{"compound": "ORb₂Se₂Si", "space_group": "C2/m, no. 12", "method": "r²SCAN+rVV10", "volume [Å³ per atom]": 29}
{"compound": "BiIn₂La₅", "space_group": "I4/mcm, no. 140", "method": "r2SCAN", "volume [Å³ per atom]": 34}
{"compound": "Ir₂Na₂PtS₆", "space_group": "C2/m, no. 12", "method": "r2SCAN", "volume [Å³ per atom]": 20}
{"compound": "LiRhSnTi", "space_group": "F4̄3m, no. 216", "method": "MACE-MPA-0 (machine-learned potential)", "volume [Å³ per atom]": 15}
{"compound": "BiFe₂O₉Si₂", "space_group": "P1, no. 1", "method": "r²SCAN+U+rVV10", "volume [Å³ per atom]": 12}
{"compound": "AlB₄In", "space_group": "Pmmm, no. 47", "system": "superlattice, 1/1 stacking", "method": "PBEsol+SOC", "volume [Å³ per atom]": 10}
{"compound": "K2U(BO3)2", "space_group": "R-3m", "method": "r²SCAN+U", "volume [Å³ per atom]": 14}
{"compound": "Cm₃CoAl₃Ge₂", "space_group": "P6̄2m, no. 189", "method": "r2SCAN", "volume [Å³ per atom]": 20}
{"compound": "Au₅BaMgSi₂", "space_group": "P4/mmm, no. 123", "method": "r2SCAN", "volume [Å³ per atom]": 23}
{"compound": "ZrMoO5", "space_group": "P212121", "method": "r²SCAN+rVV10", "volume [Å³ per atom]": 13}
{"compound": "InNi₂Sc₂", "space_group": "P4/mbm, no. 127", "method": "r2SCAN", "volume [Å³ per atom]": 17}
{"compound": "AgBa₂S₅Zr", "space_group": "Cmc2₁, no. 36", "method": "r²SCAN+rVV10", "volume [Å³ per atom]": 25}
{"compound": "zinc phosphorus triselenide (Zn₂P₂Se₆)", "space_group": "C2/m, no. 12", "method": "vdW-DF3-opt2", "volume [Å³ per atom]": 23}
{"compound": "LuZnGaO4", "space_group": "P2/m", "method": "r2SCAN", "volume [Å³ per atom]": 12}
{"compound": "Ag₃Ca₃P₂Sb", "space_group": "P6̄2m, no. 189", "method": "r2SCAN", "volume [Å³ per atom]": 21}
{"compound": "CuAlSi2P4", "space_group": "I-4", "method": "HSE06+D3", "volume [Å³ per atom]": 18}